According to r2SCAN+rVV10, Bi1 O3 Sr4 (R-3m) has a net magnetic moment of 0.00 μB/formula unit. At the r2SCAN meta-GGA level, N1 Pt1 Zr3 (Cmcm) shows a total magnetic moment per formula unit of 0.00 μB.